First-principles data

Formula & Symmetry & Theory & Result \\
\hline
tetragonal Sr$_{2}$MgAu$_{4}$Zn$_{3}$ & P-4m2, #115 & DFT-r2SCAN & Mg quadrupolar coupling constant C$_{Q}$ (absolute value) 1.10 MHz; frequency of the uppermost Mg NQR line 0.330 MHz \\
orthorhombic SrCaAuZn & Amm2, #38 & DFT-r2SCAN & Ca quadrupolar coupling constant C$_{Q}$ (absolute value) 0.844 MHz; frequency of the uppermost Ca NQR line 0.177 MHz; EFG V$_{zz}$ (Zn) -3.92 ×10²¹ V/m²; EFG asymmetry (Zn) 0.54; Zn quadrupolar coupling constant C$_{Q}$ (absolute value) 11.6 MHz; frequency of the uppermost Zn NQR line 3.30 MHz \\
melilite-type Sr$_{2}$MnGe$_{2}$O$_{7}$ & - & r2SCAN+U & Mn quadrupolar coupling constant C$_{Q}$ (absolute value) 14.4 MHz; frequency of the uppermost Mn NQR line 4.32 MHz; EFG V$_{zz}$ (Ge) 9.41 ×10²¹ V/m²; EFG asymmetry (Ge) 0.85; Ge quadrupolar coupling constant C$_{Q}$ (absolute value) 44.6 MHz; frequency of the uppermost Ge NQR line 6.97 MHz \\
trigonal Cs$_{2}$Ga$_{6}$Ge$_{3}$S$_{14}$ & P-3m1, #164 & r2SCAN+rVV10 & Ga quadrupolar coupling constant C$_{Q}$ (absolute value) 14.5 MHz; frequency of the uppermost Ga NQR line 7.24 MHz \\